- LiNaF2 in P-4m2: r2SCAN+rVV10 volume of the conventional unit cell 50.32 Å³, number of formula units Z 1
- ZnMgSrN2 in I4mm: r²SCAN volume of the conventional unit cell (Z = 2) 161.7 Å³
- o-erbium manganite: PET-OMat-S (machine-learned potential) volume of the conventional unit cell (Z = 4) 230.2 Å³
- Ga2AlP3 in I-4m2: PET-OMat-S (machine-learned potential) volume of the conventional unit cell 250.5 Å³, number of formula units Z 2, volume per atom 20.87 Å³
- Nb4Ti4Se3S in I4mm: rVV10 volume of the conventional unit cell 452.2 Å³, number of formula units Z 2
- potassium hexafluoropalladate(IV) in P-3m1: r2SCAN+rVV10 volume of the conventional unit cell 126.0 Å³, number of formula units Z 1
- Au5YLa4 in P4/mmm: GGA-PBEsol volume of the conventional unit cell 249.8 Å³, number of formula units Z 1
- zirconium chloride in P2/c: LDA volume of the conventional unit cell (Z = 2) 246.2 Å³, volume per atom 24.62 Å³